Computed values

AuBe5-type ZrNi5 (F-43m) | HSE06 hybrid DFT | lowest zone-centre optic mode frequency (negative when imaginary) 128.2 1/cm
HfTeH2 (I4mm, tetragonal) | DFT (PBEsol) | lowest zone-centre optic mode frequency (negative when imaginary) 142.0 1/cm | direction-averaged optical dielectric constant 10.99 | zero-frequency electronic refractive index (directional average) 3.315 | n_e − n_o 0.102
Zr2CSi (P63/mmc, hexagonal) | HSE12 | lowest zone-centre optic mode frequency (negative when imaginary) 85.43 1/cm
AuPd2Sn2Sb (R-3m) | DFT (PBEsol) | lowest zone-centre optic mode frequency (negative when imaginary) 14.36 1/cm
CoNiAg (I4mm, tetragonal) | PET-OMat-S (machine-learned potential) | lowest zone-centre optic mode frequency (negative when imaginary) 111.8 1/cm
AgZn2AlSe4 (I-42m) | DFT (PBEsol) | lowest zone-centre optic mode frequency (negative when imaginary) 44.41 1/cm
CaAg2Ga (R-3m, rhombohedral) | HSE06 hybrid DFT | lowest zone-centre optic mode frequency (negative when imaginary) 32.88 1/cm
HHgCl3 (P-1, triclinic), 3 GPa | PET-MAD-S 1.6+D3(BJ) (machine-learned potential) | lowest zone-centre optic mode frequency (negative when imaginary) 24.77 1/cm
NaBrF6 (R-3m, rhombohedral) | optB88-vdW | lowest zone-centre optic mode frequency (negative when imaginary) -126.2 1/cm
GaBAs2 (R3m, rhombohedral) | HSE06 hybrid DFT | lowest zone-centre optic mode frequency (negative when imaginary) 92.22 1/cm
InAuSn (F-43m, cubic) | HSE06 hybrid DFT | lowest zone-centre optic mode frequency (negative when imaginary) 110.6 1/cm
Ga5As4Sb (R3m) | PET-OMAD-S (machine-learned potential) | lowest zone-centre optic mode frequency (negative when imaginary) 37.00 1/cm
RbNaCdF6 (P312, trigonal) | DFT (PBEsol) (remark: doubtful: a missing or small moment may come from starting with too little spin, or none) | lowest zone-centre optic mode frequency (negative when imaginary) 43.41 1/cm
Ag2CrO2 (P-3m1, trigonal) | DFT (PBEsol) | lowest zone-centre optic mode frequency (negative when imaginary) 50.94 1/cm
ZrPtGa5 (P4/mmm, tetragonal) | PET-OMat-S (machine-learned potential) | lowest zone-centre optic mode frequency (negative when imaginary) 68.60 1/cm
Ti3Sn (Pm-3m, cubic), (001) plane strained biaxially by +0.8% | HSE06 hybrid DFT | lowest zone-centre optic mode frequency (negative when imaginary) 115.7 1/cm
NaLiCuPS4 (I-4), -0.8% biaxial strain in the (001) plane | r2SCAN+D3(BJ) | lowest zone-centre optic mode frequency (negative when imaginary) 71.66 1/cm | direction-averaged optical dielectric constant 5.134 | zero-frequency electronic refractive index (directional average) 2.266 | n_e − n_o 0.010
A15 V3Ga (Pm-3n, cubic), (001) plane strained biaxially by -3% | HSE06 hybrid DFT | lowest zone-centre optic mode frequency (negative when imaginary) 78.14 1/cm
Ge3O4 (P21/c, monoclinic), uniaxially strained by -0.75% along [001] | r2SCAN+rVV10 | lowest zone-centre optic mode frequency (negative when imaginary) 107.3 1/cm
CsBrF6 (R-3m) | DFT (PBEsol) (remark: doubtful: two programs disagree under PBEsol) | lowest zone-centre optic mode frequency (negative when imaginary) 26.93 1/cm
Mn2VAl3 (P4/mmm, tetragonal) | DFT (PBEsol) | lowest zone-centre optic mode frequency (negative when imaginary) 140.0 1/cm
VRuCo2 (P4/mmm, tetragonal) | PET-OMat-S (machine-learned potential) | lowest zone-centre optic mode frequency (negative when imaginary) 166.2 1/cm
Ga3NPSb (P3m1, trigonal), 4 GPa | r2SCAN meta-GGA | lowest zone-centre optic mode frequency (negative when imaginary) 45.66 1/cm
LiNbPtHg (F-43m, cubic) | DFT (PBEsol) | lowest zone-centre optic mode frequency (negative when imaginary) 142.0 1/cm | n_e − n_o 0.000